Simulation summary

- cubic CaCuLaPt (No. 216): r2SCAN meta-GGA permittivity at 633 nm (ε1) 4.6, permittivity at 633 nm (ε2) 14
- tetragonal OSeZr (No. 129): r2SCAN meta-GGA electron density of states mass 0.49 m_e, effective density of conduction states at 300 K 8.6e+18 per cm³, distance to the next conduction band 0.42 eV, hole mass 0.54 m_e, hole density of states mass 0.94 m_e, effective density of valence states at 300 K 2.3e+19 per cm³
- triclinic Cl₆CsMnPb (No. 1): r2SCAN+U+rVV10 mean Bader charge (Cs) 0.87 e, mean Bader charge (Pb) 1.33 e, mean Bader charge (Mn) 1.60 e, mean Bader charge (Cl) -0.64 e
- tetragonal Gd₄Se₃Sn (No. 139): r2SCAN+rVV10 sizes of spin moments (with spin-orbit coupling, Gd) 7.04 μB
- cubic Ba₂O₆PtZr (No. 225), F incorporated on the O sublattice (FO): r2SCAN with HSE06 band edges zero phonon line (hole capture at charge 0) 2.13 eV, relaxation energy (hole capture at charge 0) 1.09 eV, mean phonon energy (hole capture at charge 0) 74 meV, lower bound on the Huang Rhys factor (hole capture at charge 0) 14.7, classical barrier to nonradiative capture (hole capture at charge 0) 0.25 eV, emission peak if radiative (hole capture at charge 0) 1.04 eV
- monoclinic In₆Mg₅ (No. 12), (010)-oriented surface: r2SCAN meta-GGA surface energy 0.6 J/m²
- rhombohedral ZnPdF₆(01-12)/orthorhombic TaVO₅(100) junction: r2SCAN+rVV10 work of separation 0.557 J/m², shortest distance across 1.91 Å, interface dipole 0.0747 eV
- hexagonal NiP₂Zr₂ (No. 194): r2SCAN meta-GGA nearest neighbours (Ni–P) 2.17 Å, nearest neighbours (Zr–P) 2.61 Å
- orthorhombic AgF (No. 63): HSE06 hybrid DFT calculated least direct gap 2.10 eV, calculated band gap with spin-orbit coupling 0.99 eV, calculated least direct gap with spin-orbit coupling 2.02 eV [experiment: AgF (Fm-3m): smallest direct gap = 4.63 eV (single crystal, direct transition at zone centre), band gap = 2.8 eV]
- monoclinic As₂GaIn₃N₂ (No. 8), under biaxial strain of +1% in the (010) plane, other dimensions fixed: PET-MAD-S 1.6+D3(BJ) (machine-learned potential) lowest optical phonon at the zone centre (negative if imaginary) 55.66 cm⁻¹
- Zn5SeTe4 (Cm), +1% uniaxial strain along [001]: DFT (PBEsol) calculated smallest direct gap 1.030 eV
- tetragonal Mo₈Nb (No. 139), -1% (001) biaxial strain: MACE-MPA-0 (machine-learned potential) energy relative to the unstrained cell 5.992 meV/atom, mean in-plane stress, positive in tension -6.094 GPa
- monoclinic CoPdZr₂ (No. 12): r2SCAN meta-GGA resistivity times mean free path along worst axis 31.8 ×10⁻¹⁶ Ω m²
- tetragonal Mg₂Ni (No. 140): r2SCAN meta-GGA states at the Fermi level per eV per atom of its element (Ni 3d) 0.31
- tetragonal IrPdPtRu (No. 99): r2SCAN meta-GGA elastic constant (C11) 536 GPa, elastic constant (C12) 133 GPa, elastic constant (C13) 195 GPa, elastic constant (C33) 403 GPa, elastic constant (C44) 133 GPa, elastic constant (C66) 119 GPa
- monoclinic C₁₈H₁₄O (No. 4): r2SCAN+rVV10 volume 10 Å³ per atom